Simulation summary

r²SCAN+rVV10 gives SrBiCuSe3 in P21/m a density of states effective mass for electrons of 0.88 m_e, an effective density of states for electrons at room temperature of 2.1e+19 cm^-3, an energy difference between the first and second conduction bands of 0.32 eV, a valence-band hole effective mass of 1.3 m_e, a valence band DOS mass of 4.5 m_e and a NV (300 K) of 2.4e+20 cm^-3.
r²SCAN+rVV10 gives Tl3Pu2Br8 in C2/m, no. 12 a magnitude of the spin contribution to the plutonium magnetic moment in the presence of SOC of 4.99 Bohr magnetons and a net μ_spin (SOC) of 10.71 μB per formula unit.
r2SCAN predicts that neodymium stannate in Fd-3m, no. 227 has an αe of 1.63, an Eb (electron polaron) of 102 meV, a polaron effective mass m*p (electron) of 0.47 m_e, a Fröhlich α (holes) of 3.56, a polaronic binding energy of a hole of 229 meV and a hole polaron effective mass of 4.5 m_e.
HSE06 predicts that a native fluorine interstitial in Sr6Al7O16F in I-42d, no. 122 (remark: further charges may be stable) has an acceptor ionization energy (0/-) of 0.79 eV and a (0/-) charge transition level below the CBM of 4.47 eV.
r2SCAN predicts that Sm4O4Se3 in Amm2, no. 38 (remark: 4f levels left out) has a pressure coefficient of the band gap dE_g/dP of 13.8 meV/GPa, a computed volume deformation potential of the band gap aV of -1.27 eV, a computed derivative of the smallest direct gap with respect to ln V of -1.27 eV and a bulk modulus B of 91.5 GPa.
r2SCAN predicts that Mo2Mn21C6 in Fm-3m, no. 225 has a Mo local moment of -0.48 Bohr magnetons.
r²SCAN+SOC predicts that Fe4Co8GaSi3 in R-3m, no. 166 has a spin magnetization of 1.51 T.
r2SCAN predicts that Ti3NbN4 in Pm-3m, no. 221 has an EPC constant λ of 1.21, a share of the total EPC constant due to the three lowest-frequency phonon branches of 37 %, a superconducting transition temperature of 23 K, a Tc^aniso of 24 K, a superconducting transition temperature from the McMillan formula of 23 K and a Tc (Allen-Dynes) of 25 K.
MACE-MPA-0 (machine-learned potential) predicts that lithium scandate in I-42d, no. 122 has a modulus of rigidity (Hill average) of 29.47 GPa, a Hill-averaged Young's modulus of 77.25 GPa, a stiffness matrix element C11 of 81.04 GPa, a stiffness matrix element C12 of 56.23 GPa, a stiffness matrix element C13 of 58.19 GPa and a stiffness matrix element C33 of 113.1 GPa.
r2SCAN gives LiBa4CuO4(CO3)2 in I-42m, no. 121 a single-crystal elastic constant C11 of 148 GPa, a single-crystal elastic constant C12 of 37.2 GPa, a single-crystal elastic constant C13 of 49.6 GPa, a single-crystal elastic constant C33 of 123 GPa, a single-crystal elastic constant C44 of 29.4 GPa and a single-crystal elastic constant C66 of 37.5 GPa.
rMS-RPBEl gives Mg2SnGeP4 in I-4, no. 82 a V/N of 24.0 Å³/atom.
r2SCAN gives Ti5Ta5Ge6 in Amm2, no. 38 a volume-specific absorption cross-section σ_abs/V of a small sphere in H₂O (400–700 nm) of 12 μm²/μm³ and a volume-specific absorption cross-section σ_abs/V of a small sphere in H₂O (700–1350 nm) of 5.0 μm²/μm³.